Crystal & Symmetry & Theory & Unit cell volume (20 atoms) [Å³] \\
\hline
In5GeSe2S2 & C2/m, No. 12 & r2SCAN & 468.6 \\